- Sc3P (Pnma, #62): r²SCAN unscreened Drude plasma energy 1.19 eV, smallest principal Drude plasma energy ħω_p 1.03 eV, lowest-energy plasmon 15.88 eV, localised surface plasmon Q factor (−ε1/ε2) for 633 nm light 0.08, αs (opaque sample) 50 %, luminous transmittance of a 10 nm thick film 38 %
- Gd2CuZnAs2O2 (P-4m2): HSE06 calculated band gap 0.00 eV
- Rb2GeSe2O8 (R-3m): OFR2 conduction-band effective mass 0.53 m₀
- BaLu2O4 (Fd-3m, #227), at a temperature of 300 K: r²SCAN third-order anharmonic force in classically sampled thermal configurations as a percent of the harmonic force 16, 100 × τ_4ph⁻¹/τ_total⁻¹ for heat-carrying modes 3, coherence contribution to lattice thermal conductivity in percent 6